Compound  Space group  System  Theory  Remark  Net magnetic moment [μB per atom]
LiBe2MoO4  P2/c, No. 13  -  r2SCAN+U  -  0.0
MnIr3  Pm-3m  -  DFT-PBE  -  0.5
BiTaO3Te  P21/m, No. 11  -  DFT-r2SCAN  -  0.0
CsCd4Sb3  R-3m, No. 166  -  r2SCAN+rVV10  -  0.0
BaHfP2  R-3m, No. 166  -  DFT-r2SCAN  -  0.0
K2MnPdF6  Fm-3m, No. 225  -  DFT-HSE06  -  0.3
Y2CrO6  C2/c  -  DFT-r2SCAN  -  0.0
NiTa4Te4  Ibam, No. 72  -  r2SCAN+rVV10  the magnetic order is undecided  0.0
Ho3Au2  P4/mbm, No. 127  -  DFT-r2SCAN  4f moments left out  0.0
Li4CoRuO6  C2  -  r2SCAN+U  -  0.0
Hf3Rh2IrBi3  P3m1, No. 156  -  DFT-PBE  -  0.0
Ba4Mo5O15  P4/m  -  DFT-PBEsol  -  0.0
Sr11Re4O24  I41/a  -  DFT-r2SCAN  the magnetic order is undecided  0.1
Na2BeB2O5  C2/c, No. 15  -  DFT-PBEsol  -  0.0
CsMoP2S7  C2, No. 5  -  DFT-r2SCAN  -  0.0
CsCuZrTe3  Cmcm  -  r2SCAN+rVV10  -  0.0
α′-CoFe (110)  -  5.9 Å film  DFT-PBEsol  -  2.3
Na2BaMgV2O8  P-3m1  -  PBE0  -  0.0
BeGa2I4  P1, No. 1  -  r2SCAN+rVV10  -  0.0
NaNbTe2  R3m, No. 160  -  r2SCAN+rVV10  -  0.0
Cs14Zr7AsF39  P3, No. 143  -  PBE0  -  0.0
Na2ZnGeS4  Pc, No. 7  -  r2SCAN+rVV10  -  0.0
inverse perovskite Nd3InN  -  -  DFT-PBE  4f moments left out  0.0
LaPd3Be  Pm-3m, No. 221  -  DFT-PBE  -  0.0